Computed values

Compound, Symmetry, System, experiment, Functional, Remark, Result
Sr₃Sn₂Se₅, "C2/m, No. 12", -, -, r²SCAN+rVV10, -, V/N 29.3 Å³/atom
BaFe₂(P₂O₇)₂, "P1̄, No. 2", -, -, r²SCAN+U shifted to the HSE06 gap, -, refractive index in the long-wavelength limit 1.69; electronic part of the relative permittivity (ε_el) 2.86; 589 nm refractive index 1.72; Δn(λ → ∞) 0.039; birefringence value (Δn) at λ = 589 nm 0.044; Abbe number 30
SrO, "P6₃/mmc, No. 194", +2% isotropic strain within the (112̄0) plane, unstrained SrO (Fm-3m): refractive index 1.802 (extrapolated to infinite wavelength), DD-r²SCANH, -, energy at which optical absorption first reaches 10 per micrometre 5.878 eV; reflectivity at 589 nm 8.406 %; 589 nm refractive index 1.817; 589 nm extinction coefficient 0.000; 193 nm refractive index 2.210; 193 nm extinction coefficient 0.297
ordered In₀.₅Al₀.₅Sb, "R3m, No. 160", substitutional Sn on the In site, -, r²SCAN+rVV10 with HSE06 band edges, further charges may be stable, unpaired electron count at charge +1 0.00; unpaired electron count at charge 0 1
ordered NaMgP₀.₅Sb₀.₅, "P4mm, No. 99", -, -, PET-MAD-S 1.6 (machine-learned potential), -, V/N 24.2 Å³/atom
La₂TiN₃, "C2/c, No. 15", -, -, HISS, -, calculated electronic band gap at the HISS level 0.00 eV
C₆H₂₀Cl₂N₄O₄S, "C2/c, No. 15", -, -, r²SCAN+rVV10, -, electron DOS effective mass 2.0 mₑ; effective DOS N_c (T = 300 K) 7.1e+19 per cm³; ΔE to next CB 0.29 eV; valence-band density-of-states effective mass 25 mₑ; effective density of states for holes at T = 300 K 3.1e+21 per cm³; energy separation ΔE to the next valence band 0.00 eV
KBa₄Sb₃O₁₂, "Im3̄m, No. 229", -, -, r2SCAN, -, energy above the convex hull 14 meV per atom; crystal binding energy relative to isolated atoms 4.84 eV atom⁻¹; D_calc 6.33 g cm⁻³; formation energy with SOC -2.298 eV atom⁻¹
SrLaAgTe2S, Cmcm, holes, -, r²SCAN + spin-orbit coupling, -, highest power factor normalised by the relaxation time at 300 K with a Seebeck coefficient of magnitude no less than 100 microvolts per K 6.1 ×10¹⁰ W/(m K² s)
ScFe₆Si₆, "P6/mmm, No. 191", -, -, r2SCAN, -, d(log moment)/d(log volume) 1.37; bulk modulus 154 GPa
Ba₃GeI₂, "Fddd, No. 70", -, -, r²SCAN+rVV10, -, barium 5p occupation number per atom 6.0; barycentre of the filled part of the Ba 5p band referenced to the valence band edge E_v -14.03 eV; germanium 4s occupation number per atom 1.7; barycentre of the filled part of the Ge 4s band referenced to the valence band edge E_v -6.67 eV; germanium 4p occupation number per atom 4.5; barycentre of the filled part of the Ge 4p band referenced to the valence band edge E_v -0.44 eV
Ga₂AsP (100) [P4̄m2] [zincblende (110)]/RuSi (110) [P2₁3], -, -, -, r²SCAN+rVV10, -, work of interfacial separation 1.93 J m⁻²; shortest interfacial contact distance 2.28 Å; interface dipole barrier -0.85 eV
Ba₂CuO₂F₂, "I4/mmm, No. 139", applied [110]–[001] shear of +3.6%, -, SevenNet-l3i5 (machine-learned potential), -, wavenumber of the lowest-lying optical phonon at the Brillouin zone centre (negative if imaginary) 81.50 cm^-1
Ba₂IrZnO₆, "Fm3̄m, No. 225", "+2% equibiaxial strain in (001), other strain components zero", -, PBEsol+SOC, not the ground state, magnetization M 0.19 Bohr magnetons per atom
MnGeS₃, "P2₁/c, No. 14", -, -, r²SCAN+rVV10, -, rms vibrational amplitude of manganese along a single axis at T = 298 K 0.132 Å; rms vibrational amplitude of germanium along a single axis at T = 298 K 0.117 Å; rms vibrational amplitude of sulfur along a single axis at T = 298 K 0.135 Å
CaSbS₂Br, "C2/m, No. 12", -, -, r²SCAN+rVV10, -, calculated band gap E_g 1.82 eV
Ir₃Au, "I4/mmm, No. 139", -, -, LDA, doubtful: it includes the strain energy of another functional's geometry, formation energy per atom 0.36 eV atom⁻¹
Zr₃In, "P6₃/mmc, No. 194", -, -, rSCAN, -, "near-Fermi-level density of states (DOS, window half-width ≈ 0.2 eV) 0.901 states/eV per atom"
C₁₂H₈Ag₂N₈O₆, "C2/c, No. 15", -, -, r²SCAN+rVV10, -, nitrogen 2p occupation number per atom 2.9; barycentre of the filled part of the N 2p band referenced to the valence band edge E_v -5.94 eV; hydrogen 1s occupation number per atom 0.6; barycentre of the filled part of the H 1s band referenced to the valence band edge E_v -6.95 eV
Tm₂NiSn₆, "Cmmm, No. 65", -, -, r2SCAN, -, "resistivity × MFP, worst axis 46.0 ×10⁻¹⁶ Ω m²"
Pt₂AgZn, "P4/mmm, No. 123", under an applied pressure of 6 GPa, -, HISS, -, "near-Fermi-level density of states (DOS, window half-width ≈ 0.2 eV) 0.237 states/eV per atom"
Y₃GaO₆, "Cmc2₁, No. 36", -, -, r2SCAN, signs depend on the cell's orientation, piezoelectric modulus d15 5.6 pC/N; piezoelectric modulus d24 3.2 pC/N; piezoelectric modulus d31 -0.2 pC/N; piezoelectric modulus d32 -1.3 pC/N; piezoelectric modulus d33 1.1 pC/N
Zr5In3, Cmmm, -, -, r2SCAN, -, DOS at E_F 0.76 per eV per atom
Pt₃AuZn₆, "P2₁/m, No. 11", -, -, r2SCAN, -, "resistivity × MFP, worst axis 22.9 ×10⁻¹⁶ Ω m²"